| Formula | Symmetry | System | Theory | Magnetic moment per atom [μB/atom] |
|---|---|---|---|---|
| hexagonal Ca3CuAsSe2 | P63/mmc, No. 194 | - | r2SCAN+rVV10 | 0.0 |
| triclinic CuV2Te2O10 | P-1, No. 2 | - | r2SCAN | 0.0 |
| orthorhombic Mo2IrCo5 | Amm2, No. 38 | - | revTPSS | 0.3 |
| orthorhombic Sc6Ni2As | Immm, No. 71 | - | r2SCAN | 0.0 |
| orthorhombic Fe14AlGe | Cmmm, No. 65 | - | r2SCAN | 2.2 |
| monoclinic Re3Se4Br | P21/c, No. 14 | - | r2SCAN+rVV10 | 0.0 |
| rhombohedral In3SnGeBiAs2 | R3m, No. 160 | - | r2SCAN | 0.0 |
| trigonal Cs2CuNiCl6 | P-3m1, No. 164 | fixed Rb2CuNiCl6 cell | r2SCAN+rVV10 | 0.3 |
| hexagonal V2MoS6 | P-6m2, No. 187 | - | rev-vdW-DF2 | 0.2 |
| orthorhombic Sc12Ni5Sb | Immm, No. 71 | - | r2SCAN | 0.1 |
| BaCo2Ga3 | Cmcm | - | r2SCAN | 0.0 |
| rhombohedral CaReF6 | R-3, No. 148 | under uniaxial strain of -2.4% in the [0001] direction | LDA | 0.4 |
| PdF2-type NiF2 | - | UUDD spin arrangement | OFR2 | 0.0 |
| orthorhombic Co3Ga | Cmcm, No. 63 | fixed Co3Si cell | LDA | 0.8 |
| GeS | Cmc21 | - | r2SCAN+rVV10 | 0.0 |
| tetragonal Au3GaAl8 | I4/mmm, No. 139 | - | r2SCAN | 0.0 |
| La6AuSi2 | Immm | - | r2SCAN | 0.0 |
| trigonal Mg11(CN2)9(OH)2Cl2 | P-3m1, No. 164 | - | r2SCAN+rVV10 | 0.0 |
| rhombohedral Ca4CoO6 | R-3c, No. 167 | - | r2SCAN+U | 0.0 |
| tetragonal Cu2OI | I-42d, No. 122 | - | r2SCAN | 0.2 |
| monoclinic AuRuO2 | C2/m, No. 12 | - | r2SCAN | 0.0 |
| Li2CrO3 | C2/c | - | r2SCAN+U | 0.0 |
| monoclinic Ba2GaO3 | C2/m, No. 12 | - | r2SCAN | 0.0 |
| cubic Sc2OsSn | Fm-3m, No. 225 | - | r2SCAN | 0.0 |